According to DFT-PBEsol, Cs2HgPo2 (C2/m) (+1.5% uniaxial strain along [001]) has a longest center-to-vertex distance in the Po coordination polyhedron of 2.715 Å and a mean ε_trans of -0.581 %.